Simulation summary

UFeGa5 [P4/mmm] / r2SCAN meta-GGA (remark: other calculations of this phase find no net moment) / total spin moment 1.12 μB/formula unit
AlNa2Si [P4/nmm] / r2SCAN meta-GGA / total spin moment 0.00 μB/formula unit
CuCo3Sb12 [R-3] / r2SCAN meta-GGA / total spin moment 0.00 μB/formula unit
TiSc4N5 [I4/m] / GGA-PBEsol / total spin moment 0.00 μB/formula unit
NiTe [P4_2/m] / r2SCAN+rVV10 / total spin moment 0.00 μB/formula unit
Cr2AlY6N3 [C2/m] / DFT-LDA (remark: not the ground state) / total spin moment 8.04 μB/formula unit
Fe2TaGe [Fm-3m] / mBEEF (remark: other calculations of this phase find no net moment) / total spin moment 1.0 μB/formula unit
Hg3ZnS4 [I-42m] / r2SCAN meta-GGA / total spin moment 0.00 μB/formula unit
CoSnCl6 [R-3] / GGA-PBEsol (remark: another spin order may be lower) / total spin moment 3.00 μB/formula unit
Ni2LaB3 [C2/m] / GGA-PBE / total spin moment 0.00 μB/formula unit
Fe6SbSi [P4/mmm] / PBEsol+SOC (remark: another spin order may be lower) / total spin moment 10.29 μB/formula unit
Pt6PdSc [P4/mmm] / r2SCAN meta-GGA / total spin moment 0.00 μB/formula unit
VRhO4 [Cmcm] / r2SCAN meta-GGA / total spin moment 0.00 μB/formula unit
Pt2YGe [Pnma] / r2SCAN meta-GGA / total spin moment 0.00 μB/formula unit
FeCr2Ge [Ama2] / r2SCAN meta-GGA / total spin moment 0.00 μB/formula unit
NbS2Br2 [P-1] / r2SCAN+rVV10 / total spin moment 0.00 μB/formula unit
Mn2CrTaO6 [R3] / r2SCAN meta-GGA / total spin moment 0.00 μB/formula unit
alpha-MnAs [P6_3/mmc] / GGA-PBE / total spin moment 2.90 μB/formula unit
Hf3Zn4O10 [Pmn2_1] / r2SCAN meta-GGA / total spin moment 0.00 μB/formula unit
Al13Mn2 [P-1] / r2SCAN meta-GGA / total spin moment 0.00 μB/formula unit
PdMg2H4 [I-42m] / r2SCANh / total spin moment 0.00 μB/formula unit
La8Ge5Bi [I-4] / r2SCAN meta-GGA / total spin moment 0.00 μB/formula unit
Sc2CoIn [P4/mmm] / GGA-PBEsol (remark: the magnetic order is undecided) / total spin moment 0.50 μB/formula unit
ZrTiCuAu [P4mm] / r2SCAN meta-GGA / total spin moment 0.00 μB/formula unit
Chevrel-phase Mo6TlS8 / r2SCAN meta-GGA (remark: the magnetic order is undecided) / total spin moment 1.16 μB/formula unit
B4C [Cm] / GGA-PBE / total spin moment 0.00 μB/formula unit
CrFrSe2 [R-3m] / HSE06 hybrid DFT (remark: another spin order may be lower) / total spin moment 3.0 μB/formula unit
NiAg3SeF3 [P6_3] / r2SCAN meta-GGA / total spin moment 2.0 μB/formula unit
Fe2TeSe6 [P4_2/mnm] / rSCAN (remark: another spin order may be lower) / total spin moment 6.30 μB/formula unit
SnZnAg2S4 [Pc] / r2SCAN+rVV10 / total spin moment 0.00 μB/formula unit
Ba2Cu4AlSi [P-3m1] / r2SCAN meta-GGA / total spin moment 0.00 μB/formula unit
Mn2La2O3Se2 [I4/mmm] / GGA-PBEsol / total spin moment 0.00 μB/formula unit